Sc2AsTe [P6_3/mmc] by r2SCAN+rVV10, from the optical spectrum -> ħω_p (Drude) 3.32 eV
Pu2Ga3Al [P6_3/mmc] by r2SCAN, from the optical spectrum -> ħω_p (Drude) 2.27 eV